formula, symmetry, case, functional, result
FeSi4P4, P1, at 300 K, r2SCAN meta-GGA, lattice contribution to the thermal conductivity parallel to a 45 W m-1 K-1; phonon thermal conductivity along b 44 W m-1 K-1; LTC along the c-axis 46 W m-1 K-1
Bi6ZnO15P2, C2, "antisite Zn on the Bi sublattice, 4c site (0.03, 0.54, 0.74), most favorable growth conditions for this defect", r2SCAN with HSE06 band edges, defect formation energy at mid-gap 1.25 eV